Calculated properties

ZnSiO3 in Pbca | DFT-r2SCAN | modulus of rigidity (G): 51.7 GPa | tensile modulus: 123 GPa | Poisson's ratio (μ): 0.19 | D_calc: 4.24 g cm⁻³ | bulk modulus of elasticity: 63.9 GPa | AU: 0.37; vs experiment: ZnSiO3 (amorphous): density 3.86 g/cm³ (glass); ZnSiO3 (ilmenite): bulk modulus 216 GPa (K' assumed 4, static compression XRD)
Pt2Al in No. 62 | rSCAN | D(E) averaged from about 0.4 eV below to about 0.4 eV above EF: 0.346 states/eV per atom
YHgIn2 in No. 123 | DFT-r2SCAN | imaginary part of the dielectric constant due to interband transitions at 3 eV: 7.9 | imaginary part of the dielectric constant due to interband transitions at 5 eV: 6.8
InTaO4 in No. 12 | DFT-HSE06 | net magnetization: 0.00 μ_B/atom
Ni5AuAl4 in No. 123 | DFT-r2SCAN | modulus of rigidity (G): 68.9 GPa | tensile modulus: 183 GPa | Poisson's ratio (μ): 0.33 | D_calc: 8.17 g cm⁻³ | bulk modulus of elasticity: 179 GPa | AU: 2.8
CaCoPt2Si2 in No. 65 | DFT-r2SCAN | imaginary part of the dielectric constant due to interband transitions at 0.5 eV: 30 | imaginary part of the dielectric constant due to interband transitions at 0.75 eV: 25 | imaginary part of the dielectric constant due to interband transitions at 1 eV: 17 | imaginary part of the dielectric constant due to interband transitions at 1.25 eV: 15 | imaginary part of the dielectric constant due to interband transitions at 1.5 eV: 16 | imaginary part of the dielectric constant due to interband transitions at 2 eV: 13
MnCo3 in No. 139 | DFT-r2SCAN | plasma frequency ωp: 5.05 eV | rms Fermi velocity ⟨v_F²⟩^(1/2): 3.80 ×10⁵ m/s | ρ0 × λ: 10.4 ×10⁻¹⁶ Ω m² | minimum unscreened plasma frequency: 4.75 eV | ωp,max: 5.20 eV | resistivity × MFP along the best axis: 9.43 ×10⁻¹⁶ Ω m²
sigma-phase Ta2Al, at T = 300 K | DFT-r2SCAN (remark: metallic, and in good metals electrons carry most of the heat; the lattice part leaves out scattering by electrons, so may be too high) | intragrain lattice thermal conductivity along a for a grain size of 100 nm: 6.5 W m⁻¹ K⁻¹ | lattice contribution to the thermal conductivity along b within one grain of size 100 nm: 6.5 W m⁻¹ K⁻¹ | lattice thermal conductivity κL of an individual 100 nm crystallite along the c axis: 18 W m⁻¹ K⁻¹
Mg2HgS3 in No. 43, substitutional Li impurity at the Mg site (Li_Mg), Wyckoff site 16b, x = 0.0, y = 0.17, z = 0.5, growth conditions minimizing the defect formation energy | r2SCAN with HSE06 band edges | formation energy with the Fermi level at midgap: 0.37 eV
Y5Fe2Ag in No. 140 | DFT-r2SCAN | Fe–Fe nearest-neighbor distance: 2.29 Å | Y–Fe nearest-neighbor distance: 2.99 Å | Y–Ag nearest-neighbor distance: 3.18 Å
BaP2(10-1) surface in No. 14, a half layer of Ba termination above Ba and P, from the bulk band edges | DFT-HSE06 | surface IP: 3.57 eV
Zn2VO(PO4)2 in No. 108 | r2SCAN+U | centroid of the Zn-projected phonon DOS: 183 1/cm | centroid of the V-projected phonon DOS: 340 1/cm | centroid of the P-projected phonon DOS: 647 1/cm | centroid of the O-projected phonon DOS: 502 1/cm
Nb15CdB16 in No. 35 | DFT-r2SCAN | modulus of rigidity (G): 187 GPa | tensile modulus: 453 GPa
Zr2Pd2Au in No. 63 | DFT-r2SCAN | modulus of rigidity (G): 49.8 GPa | tensile modulus: 134 GPa | Poisson's ratio (μ): 0.35 | D_calc: 10.7 g cm⁻³ | bulk modulus of elasticity: 150 GPa | AU: 0.20
Mg3In2F8 in No. 12, CB electrons | r2SCAN with spin–orbit coupling | thermoelectric power (TEP) at 900 K with doping of 1e+18 per cubic centimetre: -718 μV K⁻¹ | thermoelectric power (TEP) at 900 K with doping of 1e+19 per cubic centimetre: -520 μV K⁻¹ | thermoelectric power (TEP) at 900 K with doping of 1e+20 per cubic centimetre: -323 μV K⁻¹ | thermoelectric power (TEP) at 900 K with doping of 1e+21 per cubic centimetre: -134 μV K⁻¹
K2BiAuCl6 in P1 | r2SCAN shifted to the HSE06 gap with spin–orbit coupling | direct-transition absorption onset at α = 1 × 10⁴ cm⁻¹: 3.55 eV | calculated absorption onset energy minus bandgap: 0.13 eV | direct-transition absorption onset at α = 10 × 10⁴ cm⁻¹: 3.58 eV | α_direct at λ = 589 nm: 0.00 per μm | ideal PCE at 0.5 μm absorber thickness (direct transitions only): 1.0 %
Sm4Fe3B6 in No. 12 | DFT-r2SCAN | ρ × λ (worst axis): 77.4 ×10⁻¹⁶ Ω m²
Ru6In5Sn in No. 65, biaxially strained by -2% in the (001) plane | MACE-MPA-0 (machine-learned potential) | volume: 16.6 Å³/atom
NpSiH in No. 63 | DFT-r2SCAN | modulus of the Np atomic spin moment with SO coupling: 3.00 μ_B | net μ_spin (SOC): 3.78 μB per formula unit
Sr2NbN3 in No. 15 | DFT-r2SCAN | formation energy relative to the convex hull: 0.0 meV per atom | E_coh per atom: 5.36 eV atom⁻¹ | D_calc: 4.85 g cm⁻³
Ca2NiAsN in No. 123 | DFT-r2SCAN | unsigned quadrupole coupling constant (QCC) of Ni: 10.9 MHz | frequency of the uppermost Ni NQR line: 5.44 MHz | zz component of the As electric-field-gradient tensor in its principal axis system: 19.1 ×10²¹ V/m² | EFG asymmetry (As): 0.00 | unsigned quadrupole coupling constant (QCC) of As: 144 MHz | frequency of the uppermost As NQR line: 71.9 MHz
Cr2NiB2 in Immm | DFT-r2SCAN | bulk modulus B0: 216 GPa
Sn2H3CPO3Cl2 in No. 2 | r2SCAN+rVV10 (remark: without LO-TO splitting) | maximum zone-center phonon frequency (no LO-TO splitting): 3135 1/cm
InPO4(011) (Cmcm) grown on PbTe(100) (Fm-3m) | r2SCAN+rVV10 | work of separation: 0.461 J/m^2 | minimum distance across the interface d_min: 2.45 Å | interface dipole potential step ΔV: 1.00 eV
HfSe3 in No. 11, substitutional P impurity at the Se site (P_Se), atomic position 2e: 0.61, 0.25, 0.83 | r2SCAN+rVV10 with HSE06 band edges | ZPL energy for electron capture by the 0 charge state: 0.52 eV | lattice relaxation energy for electron capture by the 0 charge state: 0.25 eV | ⟨ħω⟩ (e⁻ capture, initial q = 0): 19 meV | lower limit of the Huang-Rhys parameter for electron capture at q = 0: 13.5 | classical barrier for electron capture by multiphonon emission at a center of charge 0: 0.07 eV
CaF2(111) (Fm-3m) grown on TeO3(0001) (R-3c), lattice match 2 | r2SCAN+rVV10 | work of separation: 0.327 J/m^2 | minimum distance across the interface d_min: 2.29 Å | interface dipole potential step ΔV: -0.156 eV
KCrZrS4 in No. 6 | DFT-r2SCAN | C11: 95.5 GPa | C12: 22.7 GPa | C13: 12.9 GPa | C22: 115 GPa | C23: 14.2 GPa | C33: 51.0 GPa
delta-SrSiO3, neutral missing Sr atom (V_Sr), Sr-rich chemical potentials, position 2i, (x, y, z) = (0.41, 0.77, 0.35) | DFT-r2SCAN | formation energy before geometry optimization: 11.56 eV
ordered Sn0.4Ge0.3Si0.3 in No. 44, biaxially strained by -4.5% in the (001) plane | DFT (LDA) | D(E) averaged from about 0.2 eV below to about 0.2 eV above EF: 0.111 states/eV per atom | strain energy: 39.69 meV per atom | average in-plane normal stress (+ tensile, − compressive): -5.669 GPa
In2SnO4 in Ama2 | DFT-r2SCAN | E_form: -1.48 eV atom⁻¹
GaGeSe glass (atomic ratio Ga:Ge:Se = 5:20:75) | r2SCAN+rVV10 (remark: a learned potential made the glass; its conductivities tend to be high) | Cahill-Watson-Pohl minimum thermal conductivity at T = 300 K: 0.25 W m⁻¹ K⁻¹ | Cahill minimum lattice thermal conductivity κ_min at high temperature: 0.26 W m⁻¹ K⁻¹ | vL: 2.14 km s⁻¹ | transverse sound velocity: 1.18 km s⁻¹
HfCoNiSn in No. 216 | DFT-r2SCAN | modulus of rigidity (G): 72.9 GPa | tensile modulus: 190 GPa | Poisson's ratio (μ): 0.30 | D_calc: 11.3 g cm⁻³ | bulk modulus of elasticity: 160 GPa | AU: 0.44